* AuBaAs [P6_3/mmc]: HSE06 hybrid DFT calculated band gap 0.0 eV
* VCs3OF5 [I4mm]: HSE06 hybrid DFT calculated band gap 4.1 eV
* PbFr2F8 [C2/m]: HSE06 hybrid DFT calculated band gap 5.0 eV
* Ba2SiO3(CN2) [P-62m]: PBE0 calculated band gap 5.3 eV